Formula  Symmetry  Theory  Result
tetragonal MgK₄H₆  #128  DFT-r2SCAN  field gradient Vzz (K) -3.32 ×10²¹ V/m²; field gradient's asymmetry (K) 0.17; quadrupole coupling size (K) 4.84 MHz; highest NQR line (K) 2.43 MHz; field gradient Vzz (Mg) -1.62 ×10²¹ V/m²; field gradient's asymmetry (Mg) 0.00
SrCaMo2O8  I-4m2  DFT-r2SCAN  largest shear thickness coupling k2 0.2 %; largest clamped film e31f 0.08 C/m²; largest harvesting figure 0.1 GPa